{"compound": "pyrite-type MgSe2", "space_group": "Pa-3", "system": "(100) surface", "method": "the study of adsorption in HSE06+D4 (starting from r2SCAN's structures)", "energy of adsorption of CO from the D4-corrected HSE06 hybrid functional [eV]": -0.52}